Within r²SCAN, Ba6Re2ON6 (R-3) is found to have a vibrational free energy (50 K) of 41 meV/atom, a vibrational free energy (100 K) of 36 meV/atom, a vibrational free energy (200 K) of 15 meV/atom, a vibrational free energy (298 K) of -16 meV/atom, a vibrational free energy (600 K) of -152 meV/atom and a vibrational free energy (1000 K) of -389 meV/atom. Holes in orthorhombic Ag2CdSiTe2Se2 (#42) was studied in r²SCAN + SOC (remark: The undoped crystal's own electrons and holes change the coefficient by 10 μV/K or more up to 10¹⁸ per cm³ at 600 K and up to 10¹⁹ at 900 K, and the second set's often at heavier doping and lower temperature too. Those values, of which some even have their sign reversed, hang on the gap, and on giving electrons and holes the same relaxation time. r2SCAN usually makes a gap too narrow. HSE06 gives these bands a gap of 0.91 eV), where its highest power factor over relaxation time (300 K) equals 15 ×10¹⁰ W/(m K² s), its highest power factor over relaxation time (600 K) equals 35 ×10¹⁰ W/(m K² s) and its highest power factor over relaxation time (900 K) equals 48 ×10¹⁰ W/(m K² s). Within r²SCAN, KAuP2 (C2/c) is found to have an electron density of states mass of 0.48 m_e, an effective density of conduction states at 300 K of 8.3e+18 per cm³, a distance to the next conduction band of 1.15 eV, a hole mass of 0.29 m_e, a hole density of states mass of 1.8 m_e and an effective density of valence states at 300 K of 6.1e+19 per cm³. triclinic SnGe3Cl8 (#1) was studied in r²SCAN+rVV10, where its energy above hull equals 80 meV/atom, its cohesive energy equals 3.13 eV/atom, its density equals 2.67 g/cm³ and its formation energy with spin-orbit coupling equals -0.943 eV/atom.